Simulation summary

With r²SCAN+rVV10, we obtain for TlMn3S6 (P-3m1) a mean Bader effective charge Q_B of Tl of 0.40 e, a mean Bader effective charge Q_B of Mn of 1.34 e and a mean Bader effective charge Q_B of S of -0.74 e. Calculations on triclinic CrGd6S14Si2 (P1) with DFT (r2SCAN) yield a mean Bader effective charge Q_B of Gd of 1.95 e, a mean Bader effective charge Q_B of Cr of 1.20 e, a mean Bader effective charge Q_B of Si of 2.72 e and a mean Bader effective charge Q_B of S of -1.31 e. With DFT (r2SCAN), we obtain for Sr2La2MgTi3O12 (P1) a mean Bader effective charge Q_B of Sr of 1.62 e, a mean Bader effective charge Q_B of La of 2.16 e, a mean Bader effective charge Q_B of Mg of 1.75 e, a mean Bader effective charge Q_B of Ti of 2.32 e and a mean Bader effective charge Q_B of O of -1.36 e. Calculations on tetragonal AlAu2Mg (P4/mmm) with DFT (r2SCAN) yield a mean Bader effective charge Q_B of Mg of 1.63 e, a mean Bader effective charge Q_B of Au of -1.75 e and a mean Bader effective charge Q_B of Al of 1.87 e. With DFT (r2SCAN), we obtain for rhombohedral BaF6Hg (R-3m) a mean Bader effective charge Q_B of Ba of 1.78 e, a mean Bader effective charge Q_B of Hg of 1.80 e and a mean Bader effective charge Q_B of F of -0.60 e. Calculations on orthorhombic As4Cs2GeZn3 (C222) with r²SCAN+rVV10 yield a mean Bader effective charge Q_B of Cs of 0.75 e, a mean Bader effective charge Q_B of Zn of 0.55 e, a mean Bader effective charge Q_B of Ge of 0.46 e and a mean Bader effective charge Q_B of As of -0.90 e. With DFT (r2SCAN), we obtain for orthorhombic GaGeLa2 (Amm2) a mean Bader effective charge Q_B of La of 1.26 e, a mean Bader effective charge Q_B of Ga of -1.05 e and a mean Bader effective charge Q_B of Ge of -1.47 e. With DFT (r2SCAN), we obtain for tetragonal As2CaPd5Y (P4/mmm) a mean Bader effective charge Q_B of Ca of 1.35 e, a mean Bader effective charge Q_B of Y of 1.84 e, a mean Bader effective charge Q_B of Pd of -0.50 e and a mean Bader effective charge Q_B of As of -0.35 e. Calculations on tetragonal CuGe2Ni9 (P4/mmm) with DFT (r2SCAN) yield a mean Bader effective charge Q_B of Ni of -0.05 e, a mean Bader effective charge Q_B of Cu of 0.04 e and a mean Bader effective charge Q_B of Ge of 0.21 e. Calculations on triclinic BaCd2O9Si3 (P-1) with DFT (r2SCAN) yield a mean Bader effective charge Q_B of Ba of 1.66 e, a mean Bader effective charge Q_B of Cd of 1.40 e, a mean Bader effective charge Q_B of Si of 3.30 e and a mean Bader effective charge Q_B of O of -1.60 e. With r²SCAN+rVV10, we obtain for monoclinic SSe3Sn3 (P2_1/m) a mean Bader effective charge Q_B of Sn of 1.09 e, a mean Bader effective charge Q_B of Se of -0.76 e and a mean Bader effective charge Q_B of S of -1.00 e. Calculations on monoclinic InScSe3Zn (P2_1/m) with r²SCAN+rVV10 yield a mean Bader effective charge Q_B of Zn of 0.74 e, a mean Bader effective charge Q_B of Sc of 1.79 e, a mean Bader effective charge Q_B of In of 0.67 e and a mean Bader effective charge Q_B of Se of -1.07 e. With r²SCAN+rVV10, we obtain for orthorhombic As3Rb5Si (Pnma) a mean Bader effective charge Q_B of Rb of 0.73 e, a mean Bader effective charge Q_B of Si of 1.01 e and a mean Bader effective charge Q_B of As of -1.56 e. Calculations on trigonal Au3RbSe2 (P-3m1) with r²SCAN+rVV10 yield a mean Bader effective charge Q_B of Rb of 0.84 e, a mean Bader effective charge Q_B of Au of -0.07 e and a mean Bader effective charge Q_B of Se of -0.32 e. With r²SCAN+rVV10, we obtain for C10H8FeN4O2 (P-1) a mean Bader effective charge Q_B of Fe of 1.13 e, a mean Bader effective charge Q_B of C of 0.20 e, a mean Bader effective charge Q_B of O of -0.52 e, a mean Bader effective charge Q_B of N of -0.71 e and a mean Bader effective charge Q_B of H of 0.09 e. Calculations on Y2Rh9B6 (P6/mmm) with DFT (r2SCAN) yield a mean Bader effective charge Q_B of Y of 1.86 e, a mean Bader effective charge Q_B of Rh of -0.41 e and a mean Bader effective charge Q_B of B of -0.01 e.